Calculated properties

r²SCAN predicts that Hf7N8 in P-1 has a bulk modulus B of 250 GPa.
r2SCAN+rVV10 gives rhombohedral Sr6P3N in No. 148 an electron DOS mass m_de of 0.27 m_0, an effective density of states in the conduction band at 300 K of 3.4e+18 cm^-3, an energy of the next conduction band above the lowest one of 0.83 eV, a hole eff. mass of 6.5 m_0, a m*_DOS,h of 7.5 m_0 and a N_v at 300 K of 5.1e+20 cm^-3.
r2SCAN + spin-orbit coupling predicts that hole transport in rhombohedral Ba4PtO6 in No. 167 has a S at carrier concentration 1e+18 cm⁻³ and T = 900 K of 767 uV/K, a S at carrier concentration 1e+19 cm⁻³ and T = 900 K of 569 uV/K, a S at carrier concentration 1e+20 cm⁻³ and T = 900 K of 371 uV/K and a S at carrier concentration 1e+21 cm⁻³ and T = 900 K of 180 uV/K.
r2SCAN+rVV10 gives TeCl4 in C2/c a length of lattice vector a of 16.757 Å, a unit-cell parameter b of 10.417 Å, a lattice parameter c of 14.973 Å and a lattice parameter β of 116.80 degrees.
r²SCAN gives orthorhombic YScO3 in No. 62 a Fröhlich α for holes of 3.2 and a dimensionless Fröhlich coupling strength for conduction electrons of 4.8.
GAM gives tetragonal Sr2AuSb in No. 123 a density of electronic states g(E) within roughly 0.2 eV on either side of the Fermi level of 0.362 states/eV per atom, a mean carrier speed at the Fermi energy of 6.085 10⁵ m/s, a polycrystalline shear modulus in the Voigt-Reuss-Hill approximation of 17.74 GPa, a Young's modulus E in the Hill approximation of 44.57 GPa, a relative total energy (Fm-3m phase taken as zero) of 62.57 meV atom⁻¹ and a Poisson's ratio from the Hill-averaged bulk and shear moduli of 0.256.
HSE06 gives Pd/GaAs junction, Pd(001) on GaAs(001), with Al_Ga at the interface (incorporated dose: 1.56x10^14 at/cm2) (remark: an idealized interface; the same calculation in r2SCAN failed its lab check on Si and Ge) an E_seg (relative to bulk GaAs) of -0.22 eV.
r2SCAN+U predicts that NiNp3O10 in P-1 has a 2p orbital population per O atom (occupied states) of 4.5 and an occupied O 2p band center relative to the valence band maximum of -2.74 eV.
r²SCAN gives monoclinic Co3Ir7 in No. 12 an elastic constant C44 of 215 GPa, an elastic constant C55 of 139 GPa, an elastic constant C66 of 216 GPa, an elastic constant C15 of 37.9 GPa, an elastic constant C25 of 4.2 GPa and an elastic constant C35 of -41.1 GPa.
OFR2 predicts that YInBi2 in P4/mmm has a density of electronic states g(E) within roughly 0.2 eV on either side of the Fermi level of 0.513 states/eV per atom and a mean carrier speed at the Fermi energy of 6.838 10⁵ m/s.
HSE06 + spin-orbit coupling gives electrons in GaTeCl in Pnnm a S at carrier concentration 1e+18 cm⁻³ and T = 600 K of -656 uV/K, a S at carrier concentration 1e+19 cm⁻³ and T = 600 K of -458 uV/K, a S at carrier concentration 1e+20 cm⁻³ and T = 600 K of -264 uV/K and a S at carrier concentration 1e+21 cm⁻³ and T = 600 K of -98 uV/K.
PBEsol predicts that cubic MnTiF6 in No. 225 (remark: without LO-TO splitting) has a top zone-centre optical mode of 620 1/cm.
r2SCAN+rVV10 predicts that orthorhombic Hf2GaTe in No. 63 has a Fermi-level DOS projected onto Hf 5d orbitals (per eV per Hf atom) of 0.48, a Fermi-level DOS projected onto Ga 4s orbitals (per eV per Ga atom) of 0.005, a Fermi-level DOS projected onto Ga 4p orbitals (per eV per Ga atom) of 0.094, a Fermi-level DOS projected onto Te 5s orbitals (per eV per Te atom) of 0.009 and a Fermi-level DOS projected onto Te 5p orbitals (per eV per Te atom) of 0.065.
r²SCAN predicts that orthorhombic Ag2O3 in No. 43 (remark: signs depend on the cell's orientation) has an electro-optical coefficient r33 of -4.27 pm/V, an electro-optical coefficient r51 of -1.98 pm/V, an electro-optical coefficient r42 of 1.61 pm/V, an electro-optical coefficient r23 of 1.35 pm/V and an electro-optical coefficient r13 of -1.17 pm/V.
rVV10 predicts that trigonal TiWS3Se in No. 156 (lattice fixed to that of NbWS3Se) has a bulk modulus B of 48 GPa.
r²SCAN predicts that orthorhombic CaAgAu in No. 62 has a bare Drude plasma energy of 4.39 eV, a lowest unscreened intraband plasma energy over electric-field directions of 4.15 eV, a ħω of the lowest plasmon of 8.74 eV, a negative of the ratio of the real to the imaginary part of the permittivity at 633 nm of 0.42, a solar-weighted absorptance of an optically thick sample of 36 % and a fraction of daylight transmitted by a 10-nm-thick film of 31 %.
strained cells' levels (r2SCAN, without spin-orbit coupling) predicts that cubic Fe2TiSi in No. 225 (temperature: 900, bands: hse06, carriers: holes, doping: 19) has a hole deformation potential of 1.6 eV.
r²SCAN gives Nb2Ga3Al3 in P-4m2 a 4d orbital population per Nb atom (occupied states) of 4.7, an occupied Nb 4d band center relative to the Fermi level of -2.47 eV, a 4s orbital population per Ga atom (occupied states) of 0.9, an occupied Ga 4s band center relative to the Fermi level of -7.32 eV, a 4p orbital population per Ga atom (occupied states) of 2.2 and an occupied Ga 4p band center relative to the Fermi level of -4.08 eV.
r2SCAN with HSE06 band edges predicts that the oxygen self-interstitial in orthorhombic KNb3O8 in No. 63 has a 0–0 transition energy for electron capture starting from charge state +1 of 2.56 eV, a Franck–Condon shift for electron capture at charge +1 of 1.43 eV, a mean phonon energy of the q → q − 1 electron-capture transition with q = +1 of 76 meV, a lower limit of the Huang-Rhys parameter for electron capture at q = +1 of 18.7, a classical energy barrier to non-radiative electron capture by the defect in charge state +1 of 0.22 eV and a vertical emission energy for radiative electron capture by the +1 state of 1.13 eV.
GW (G₀W₀@r2SCAN) gives ilmenite-type MnGeO3 in No. 148 a theoretical band-gap energy of 3.62 eV.
r2SCAN+rVV10 with HSE06 band edges predicts that phosphorus on the aluminum site in orthorhombic Sr3AlP3 in No. 64 (at the defect's most favorable μ limit) (remark: further charges may be stable) has a defect formation energy ΔH_D,q (q = +2, E_F = E_V) of -0.35 eV, a defect formation energy ΔH_D,q (q = +1, E_F = E_V) of 0.64 eV, a defect formation energy ΔH_D,q (q = 0, E_F = E_V) of 1.52 eV, a defect formation energy ΔH_D,q (q = -1, E_F = E_V) of 3.15 eV and a defect formation energy ΔH_D,q (q = -2, E_F = E_V) of 4.96 eV.
r²SCAN gives monoclinic MnZn5 in No. 8 an avg. Bader charge (Mn) of 0.37 e and an avg. Bader charge (Zn) of -0.07 e.
r2SCAN+rVV10 shifted to the HSE06 gap gives monoclinic C6H6N2O in No. 14 a refractive index n (λ → ∞) of 1.74, an optical dielectric constant of 3.04, an optical constant n at 589 nm of 1.78, a long-wavelength Δn of 0.264, a Δn at 589 nm of 0.286 and an Abbe's number of 28.
r²SCAN predicts that V2NbGa2 in P4/mbm (-2.4% uniaxial strain along [110], other dimensions held) has an average nearest-neighbour interatomic distance of 2.477 Å, a min. Nb–1NN distance of 2.626 Å and a longest Nb–neighbour distance in the first coordination sphere of 3.237 Å.
r2SCAN+rVV10 gives an ErMg(100)/cubic GeTe(100) junction (remark: this method failed a lab check: work of separation) an interfacial work of separation of 2.94 J/m².
r2SCAN with HSE06 band edges predicts that a niobium-on-zirconium substitution in triclinic HfZr3O8 in No. 1 (1a position with (x, y, z) = (0.53, 1.0, 0.5)) has a no. of unpaired e⁻ (charge +1) of 0.00, a no. of unpaired e⁻ (charge 0) of 1 and a no. of unpaired e⁻ (charge -1) of 2.
r²SCAN predicts that BaPtAg in P-6m2 has a Ba-site V_zz of -5.85 ×10²¹ V/m², a quadrupole asymmetry parameter for barium of 0.00, a magnitude of C_Q(Ba) of 33.4 MHz, a highest pure quadrupole resonance frequency of barium of 16.7 MHz, an Ag-site V_zz of 14.4 ×10²¹ V/m² and a quadrupole asymmetry parameter for silver of 0.00.
r2SCAN+U predicts that monoclinic BaZnTiF7 in No. 14 has a convex hull distance ΔE_hull of 3 meV atom⁻¹ and a density of 4.75 g/cc.
r²SCAN gives V2O5 in Pbam a 3d orbital population per V atom (occupied states) of 2.9, an occupied V 3d band center relative to the valence band maximum of -3.56 eV, a 2p orbital population per O atom (occupied states) of 4.7 and an occupied O 2p band center relative to the valence band maximum of -2.57 eV.
r²SCAN predicts that rhombohedral La3Rh7Cu2 in No. 166 has an avg. Bader charge (La) of 1.46 e, an avg. Bader charge (Rh) of -0.61 e and an avg. Bader charge (Cu) of -0.04 e.
r2SCAN+rVV10 predicts that monoclinic Ta2WS6 in No. 12 has a Fermi-level DOS projected onto Ta 5d orbitals (per eV per Ta atom) of 0.39, a Fermi-level DOS projected onto W 5d orbitals (per eV per W atom) of 0.84 and a Fermi-level DOS projected onto S 3p orbitals (per eV per S atom) of 0.15.
r²SCAN predicts that SrNi2GeN in Cmcm has a magnitude of C_Q(Ni) of 6.55 MHz, a highest pure quadrupole resonance frequency of nickel of 3.39 MHz, a Ge-site V_zz of 5.77 ×10²¹ V/m², a quadrupole asymmetry parameter for germanium of 0.01, a magnitude of C_Q(Ge) of 27.3 MHz and a highest pure quadrupole resonance frequency of germanium of 4.56 MHz.